{"compound": "Dy2Co(SO4)2(TeO3)2", "space_group": "P-1", "system": "300 K", "method": "r2SCAN+U", "50% quantile of the κL-weighted phonon frequency distribution [cm-1]": 42}
{"compound": "orthorhombic LaFeO3", "space_group": "Pnma", "system": "at 600 K", "method": "r2SCAN+U", "50% quantile of the κL-weighted phonon frequency distribution [cm-1]": 58, "90% quantile of the κL-weighted phonon frequency distribution [cm-1]": 287}
{"compound": "ordered In0.25Ga0.75N", "space_group": "P3m1", "system": "600 K", "method": "r²SCAN", "50% quantile of the κL-weighted phonon frequency distribution [cm-1]": 110, "90% quantile of the κL-weighted phonon frequency distribution [cm-1]": 201}
{"compound": "CoInTeO6", "space_group": "P312", "system": "600 K", "method": "r2SCAN+U", "50% quantile of the κL-weighted phonon frequency distribution [cm-1]": 86, "90% quantile of the κL-weighted phonon frequency distribution [cm-1]": 213}
{"compound": "Cu3VTe3Se", "space_group": "R3m", "system": "300 K", "method": "r²SCAN", "50% quantile of the κL-weighted phonon frequency distribution [cm-1]": 35, "90% quantile of the κL-weighted phonon frequency distribution [cm-1]": 65}
{"compound": "MnTi(SO4)3", "space_group": "R3c", "system": "at 300 K", "method": "r2SCAN+U", "50% quantile of the κL-weighted phonon frequency distribution [cm-1]": 53}
{"compound": "Mg2MnAl3S8", "space_group": "R-3m", "system": "600 K", "method": "r²SCAN", "50% quantile of the κL-weighted phonon frequency distribution [cm-1]": 65, "90% quantile of the κL-weighted phonon frequency distribution [cm-1]": 206}
{"compound": "VP2O7", "space_group": "C2/c", "system": "300 K", "method": "r2SCAN+U", "50% quantile of the κL-weighted phonon frequency distribution [cm-1]": 69, "90% quantile of the κL-weighted phonon frequency distribution [cm-1]": 344}
{"compound": "Cs2CeBr4Cl2", "space_group": "C2/m", "system": "300 K", "method": "r2SCAN+rVV10", "50% quantile of the κL-weighted phonon frequency distribution [cm-1]": 27, "90% quantile of the κL-weighted phonon frequency distribution [cm-1]": 199}
{"compound": "AgS2", "space_group": "C2/m", "system": "600 K", "method": "r2SCAN+rVV10", "50% quantile of the κL-weighted phonon frequency distribution [cm-1]": 45, "90% quantile of the κL-weighted phonon frequency distribution [cm-1]": 83}
{"compound": "Ba3Rh2MoO9", "space_group": "P63/mmc", "system": "at 300 K", "method": "r²SCAN", "50% quantile of the κL-weighted phonon frequency distribution [cm-1]": 64, "90% quantile of the κL-weighted phonon frequency distribution [cm-1]": 213}
{"compound": "Ca5Si2O8(SO4) (calcium silicosulfate)", "space_group": "Pnma", "system": "300 K", "method": "r²SCAN", "90% quantile of the κL-weighted phonon frequency distribution [cm-1]": 344}
{"compound": "ilmenite-type lithium metaarsenate", "system": "300 K", "method": "r²SCAN", "50% quantile of the κL-weighted phonon frequency distribution [cm-1]": 101, "90% quantile of the κL-weighted phonon frequency distribution [cm-1]": 200}
{"compound": "NiGa2Cl8", "space_group": "C2/c", "system": "at 300 K", "method": "r2SCAN+U+rVV10", "50% quantile of the κL-weighted phonon frequency distribution [cm-1]": 30, "90% quantile of the κL-weighted phonon frequency distribution [cm-1]": 100}
{"compound": "Li8CoO6", "space_group": "P6_3cm", "system": "300 K", "method": "r2SCAN+U", "50% quantile of the κL-weighted phonon frequency distribution [cm-1]": 87, "90% quantile of the κL-weighted phonon frequency distribution [cm-1]": 151}
{"compound": "CaV2O(PO4)2", "space_group": "Pnma", "system": "300 K", "method": "r2SCAN+U", "50% quantile of the κL-weighted phonon frequency distribution [cm-1]": 70, "90% quantile of the κL-weighted phonon frequency distribution [cm-1]": 309}
{"compound": "α-calcium chromite", "system": "300 K", "method": "r2SCAN+U", "50% quantile of the κL-weighted phonon frequency distribution [cm-1]": 90, "90% quantile of the κL-weighted phonon frequency distribution [cm-1]": 242}
{"compound": "Ti2Ni2GeSb", "space_group": "I-42d", "system": "600 K", "method": "r²SCAN", "50% quantile of the κL-weighted phonon frequency distribution [cm-1]": 74, "90% quantile of the κL-weighted phonon frequency distribution [cm-1]": 161}
{"compound": "spinel CdCr2S4", "space_group": "Fd-3m", "system": "at 600 K", "method": "r²SCAN", "50% quantile of the κL-weighted phonon frequency distribution [cm-1]": 51, "90% quantile of the κL-weighted phonon frequency distribution [cm-1]": 174}
{"compound": "ZrTeS2", "space_group": "P2_1/m", "system": "300 K", "method": "r2SCAN+rVV10", "50% quantile of the κL-weighted phonon frequency distribution [cm-1]": 49, "90% quantile of the κL-weighted phonon frequency distribution [cm-1]": 126}
{"compound": "LiFeSe4O10", "space_group": "Pnc2", "system": "300 K", "method": "r2SCAN+U", "50% quantile of the κL-weighted phonon frequency distribution [cm-1]": 47, "90% quantile of the κL-weighted phonon frequency distribution [cm-1]": 123}
{"compound": "CoPdPt2O6", "space_group": "Cmmm", "system": "600 K", "method": "r2SCAN+U", "50% quantile of the κL-weighted phonon frequency distribution [cm-1]": 74, "90% quantile of the κL-weighted phonon frequency distribution [cm-1]": 244}
{"compound": "KZnCrF6", "space_group": "P-31c", "system": "300 K", "method": "r2SCAN+U", "50% quantile of the κL-weighted phonon frequency distribution [cm-1]": 54, "90% quantile of the κL-weighted phonon frequency distribution [cm-1]": 183}
{"compound": "YAlS3", "space_group": "Pnma", "system": "at 300 K", "method": "r²SCAN", "50% quantile of the κL-weighted phonon frequency distribution [cm-1]": 58, "90% quantile of the κL-weighted phonon frequency distribution [cm-1]": 255}